First-principles data

r2SCAN+SOC predicts that orthorhombic barium magnesium sulfide (BaMgS₂) (Pmmn) has a conventional cell volume (8 atoms) of 204.1 Å³.
DFT (r2SCAN) gives orthorhombic europium tantalum oxide (Eu₂Ta₂O₇) (Cmcm) a conventional cell volume of 608.1 Å³ and a number of atoms in the cell of 44.
DFT (LDA) predicts that rhombohedral PbSnPAs (R3m) has a conventional cell volume (hexagonal axes, 12 atoms) of 366.2 Å³ and a volume per atom of 30.51 Å³.
DFT-PBEsol predicts that Ba6MoWO12 (R-3) has a conventional cell volume (hexagonal axes, 60 atoms) of 1080 Å³ and a volume per atom of 18.00 Å³.
r2SCAN+U predicts that monoclinic FeAlO₂(OH)₂ (Cc) has a conventional cell volume of 246.7 Å³ and a number of formula units Z of 4.
PET-MAD-S 1.6+D3(BJ) (machine-learned potential) predicts that CuAu-ordered AlGaN2 (P-4m2) has a conventional cell volume (4 atoms) of 43.22 Å³.
DFT-PBE predicts that bcc Nb has a conventional cell volume (2 atoms) of 36.58 Å³.
PET-OMat-S (machine-learned potential) predicts that cubic barium strontium nickel oxide (BaSrNi₂O₆) (Fm3̄m) has a conventional cell volume of 502.2 Å³ and a number of atoms in the cell of 40.
DFT-PBEsol predicts that rhombohedral intermetallic Sr₃Bi₂ (R3̄c) has a conventional cell volume (hexagonal axes, Z = 6) of 1343 Å³ and a volume per atom of 44.75 Å³.
DFT (r2SCAN) gives hexagonal intermetallic YPt₂Al (P6₃/mmc) a conventional cell volume of 149.1 Å³ and a number of formula units Z of 2.
SevenNet-l3i5 (machine-learned potential) predicts that triclinic hafnium titanium molybdenum oxide (HfTiMo₂O₁₀) (P1̄) has a conventional cell volume of 232.0 Å³ and a number of formula units Z of 1.
PET-OMAD-S (machine-learned potential) gives trigonal yttrium aluminum nitride (YAl₂N₃) (P3̄m1) a conventional cell volume of 61.49 Å³ and a number of atoms in the cell of 6.
DFT (r2SCAN) predicts that orthorhombic NpV₂PoO₈ (Imm2) has a conventional cell volume (24 atoms) of 337.9 Å³.
DFT (r2SCAN) predicts that rhombohedral CdIn₄As₄Se (R3m) has a conventional cell volume (hexagonal axes) of 857.7 Å³ and a number of formula units Z of 3.
r2SCAN+rVV10 gives rhombohedral bismuth copper protactinium sulfide (Bi₂CuPaS₆) (R3) a conventional cell volume (hexagonal axes, Z = 3) of 753.9 Å³ and a volume per atom of 25.13 Å³.
DFT (r2SCAN) gives cubic intermetallic BaBi₃ (Pm3̄m) a conventional cell volume of 136.5 Å³ and a number of formula units Z of 1.
DFT (LDA) gives tetragonal Cs₂ZnCl₂Br₂ (I4/mmm) a conventional cell volume of 418.0 Å³ and a number of formula units Z of 2.
DFT-PBEsol gives ScTiPd6 (P4/mmm) a conventional cell volume of 118.9 Å³ and a number of formula units Z of 1.
DFT (r2SCAN) predicts that Au2Si3Bi (P63/mmc) has a conventional cell volume (Z = 2) of 248.0 Å³.
DFT (r2SCAN) gives Ag3Sn2 (C2/m) a conventional cell volume of 216.8 Å³ and a number of formula units Z of 2.
DFT-PBEsol gives orthorhombic Rb₂Nb₄₀Sb₁₁Te₄I₂ (Imm2) a conventional cell volume (Z = 2) of 2509 Å³.
DFT-PBEsol predicts that orthorhombic scandium aluminum nitride (Sc₃AlN₄) (Pmmm) has a conventional cell volume of 84.09 Å³ and a number of formula units Z of 1.
PET-MAD-S 1.6 (machine-learned potential) gives trigonal sodium thallium gallium fluoride (NaTl₂GaF₆) (P3̄m1) a conventional cell volume (Z = 1) of 177.1 Å³.
r2SCAN+rVV10 predicts that orthorhombic strontium platinum antimonide (Sr₃PtSb₂) (Pnma) has a conventional cell volume of 752.6 Å³, a number of formula units Z of 4 and a volume per atom of 31.36 Å³.
MACE-MPA-0 (machine-learned potential) predicts that TiNiGa (P-62m) has a conventional cell volume of 125.5 Å³ and a number of atoms in the cell of 9.
r2SCAN+rVV10 gives triclinic RbSb₂Se₄ (P1̄) a conventional cell volume (Z = 2) of 418.5 Å³.
DFT-PBEsol predicts that tetragonal calcium magnesium hydride (CaMgH₄) (P4/mmm) has a conventional cell volume of 63.97 Å³ and a number of formula units Z of 1.
DFT-PBEsol predicts that CsCl-type PdMn has a conventional cell volume (Z = 1) of 28.37 Å³.
DFT-PBEsol predicts that tetragonal lanthanum gold selenide (LaAuSe) (P4/nmm) has a conventional cell volume (6 atoms) of 157.4 Å³.
DFT-PBEsol gives tetragonal intermetallic V₂Cu₅Ni (P4̄m2) a conventional cell volume of 93.16 Å³ and a number of formula units Z of 1.
DFT (r2SCAN) predicts that cubic intermetallic Ti₃Ru (Fm3̄m) has a conventional cell volume (16 atoms) of 251.6 Å³.
optB88-vdW gives trigonal Zn₃Ga₃Te₂SeI₃ (P31m) a conventional cell volume of 372.6 Å³, a number of formula units Z of 1 and a volume per atom of 31.05 Å³.